compound	space group	theory	unit cell volume (6 atoms) [Å³]	volume per atom [Å³]
hexagonal TaV5	P-62m, #189	SevenNet-0 (machine-learned potential)	87.43	14.57